With r²SCAN, we obtain for Li2CaUSe4 [P2/m, no. 10] a magnetic moment per formula unit of 0.00 μB.
Calculations on Sr6Co3RuO12 [R32] with r²SCAN+U yield a total magnetic moment per formula unit of 0.00 μB.
Calculations on MgHf2ZnAl8 [Pmmm] with r²SCAN yield a magnetic moment of 0.00 μB per formula unit.
Calculations on NpCoB4 [Cmmm, no. 65] with r²SCAN yield a total spin moment per formula unit of 0.00 μB.